Calculated properties

| compound | space group | theory | remark | magnetic moment [μB/formula unit] |
|---|---|---|---|---|
| Ca3Pt4Cd8 | Fm-3m | PBEsol | - | 0.00 |
| pyrolusite (manganese dioxide) | - | PBEsol | not the ground state | 2.99 |
| LiV₃O₆ | C2 | r2SCAN | - | 4.0 |
| elpasolite cesium silver indium chloride | - | HSEsol | - | 0.00 |
| CoFeSiO₄ | Cmc2₁ | r2SCAN+U | - | 0.00 |
| Fe₃Co₅ | Im-3m | r2SCAN | - | 18.2 |
| K2NiF4-type rubidium tetrafluorozincate | I4/mmm | HSE06 | - | 0.00 |
| SrNiF6 | R-3m | r2SCAN | - | 0.00 |